r2SCAN run on LaY2Cu2 [P4/mbm] finished: EFG Vzz (Cu) = -4.61 ×10²¹ V/m², asymmetry parameter η of the Cu EFG tensor = 0.25, magnitude of the Cu quadrupole coupling constant = 24.5 MHz, highest zero-field quadrupole resonance frequency of the Cu nuclei = 12.4 MHz
r²SCAN+rVV10 run on ThBiSb [P4/nmm] finished: EFG Vzz (Th) = 7.35 ×10²¹ V/m², asymmetry parameter η of the Th EFG tensor = 0.00, magnitude of the Th quadrupole coupling constant = 553 MHz, highest zero-field quadrupole resonance frequency of the Th nuclei = 166 MHz, EFG Vzz (Bi) = -68.3 ×10²¹ V/m², asymmetry parameter η of the Bi EFG tensor = 0.00
r2SCAN run on PdCo2Zr3 [P4/mmm, #123] finished: EFG Vzz (Co) = -0.77 ×10²¹ V/m², asymmetry parameter η of the Co EFG tensor = 0.00, magnitude of the Co quadrupole coupling constant = 7.84 MHz, highest zero-field quadrupole resonance frequency of the Co nuclei = 1.68 MHz, EFG Vzz (Pd) = -3.30 ×10²¹ V/m², asymmetry parameter η of the Pd EFG tensor = 0.00
r2SCAN run on ordered Mg0.5Zn0.5Al [I4/mmm, #139] finished: EFG Vzz (Mg) = -0.46 ×10²¹ V/m², asymmetry parameter η of the Mg EFG tensor = 0.00, magnitude of the Mg quadrupole coupling constant = 2.20 MHz, highest zero-field quadrupole resonance frequency of the Mg nuclei = 0.659 MHz, EFG Vzz (Zn) = 0.46 ×10²¹ V/m², asymmetry parameter η of the Zn EFG tensor = 0.00
r²SCAN+rVV10 run on K2SrMgBi2 [Pmc21] finished: EFG Vzz (Sr) = 2.22 ×10²¹ V/m², asymmetry parameter η of the Sr EFG tensor = 0.02, magnitude of the Sr quadrupole coupling constant = 16.4 MHz, highest zero-field quadrupole resonance frequency of the Sr nuclei = 2.73 MHz, EFG Vzz (Mg) = -0.72 ×10²¹ V/m², asymmetry parameter η of the Mg EFG tensor = 0.78
r2SCAN run on LaKP4O12 [P2_1, #4] finished: EFG Vzz (K) = 2.08 ×10²¹ V/m², asymmetry parameter η of the K EFG tensor = 0.62, magnitude of the K quadrupole coupling constant = 3.04 MHz, highest zero-field quadrupole resonance frequency of the K nuclei = 1.61 MHz, EFG Vzz (La) = -5.41 ×10²¹ V/m², asymmetry parameter η of the La EFG tensor = 0.87
r2SCAN run on AgNiY2 [P4/mmm, #123] finished: EFG Vzz (Ag) = -1.31 ×10²¹ V/m², asymmetry parameter η of the Ag EFG tensor = 0.00
r²SCAN+rVV10 run on GaIn2PbBr5 [Cmc2_1, #36] finished: EFG Vzz (Pb) = 3.39 ×10²¹ V/m², asymmetry parameter η of the Pb EFG tensor = 0.13, EFG Vzz (Ga) = -2.06 ×10²¹ V/m², asymmetry parameter η of the Ga EFG tensor = 0.49, magnitude of the Ga quadrupole coupling constant = 8.51 MHz, highest zero-field quadrupole resonance frequency of the Ga nuclei = 4.42 MHz
r2SCAN run on Sn2Au3Pd2 [C2/m, #12] finished: EFG Vzz (Pd) = 2.29 ×10²¹ V/m², magnitude of the Pd quadrupole coupling constant = 36.5 MHz, highest zero-field quadrupole resonance frequency of the Pd nuclei = 10.9 MHz, EFG Vzz (Sn) = 7.96 ×10²¹ V/m², asymmetry parameter η of the Sn EFG tensor = 0.76
r2SCAN run on GaRu3Nb2 [P4/mmm, #123] finished: EFG Vzz (Nb) = 2.85 ×10²¹ V/m², asymmetry parameter η of the Nb EFG tensor = 0.00, magnitude of the Nb quadrupole coupling constant = 22.1 MHz, highest zero-field quadrupole resonance frequency of the Nb nuclei = 3.68 MHz, EFG Vzz (Ga) = -4.13 ×10²¹ V/m², asymmetry parameter η of the Ga EFG tensor = 0.00
r²SCAN+rVV10 run on Ag2HgGeSe3S [Cm] finished: EFG Vzz (S) = 12.8 ×10²¹ V/m², asymmetry parameter η of the S EFG tensor = 0.33, magnitude of the S quadrupole coupling constant = 21.5 MHz, highest zero-field quadrupole resonance frequency of the S nuclei = 11.0 MHz
r2SCAN run on HfRh2Ag [P4/mmm] finished: EFG Vzz (Ag) = -4.82 ×10²¹ V/m², asymmetry parameter η of the Ag EFG tensor = 0.00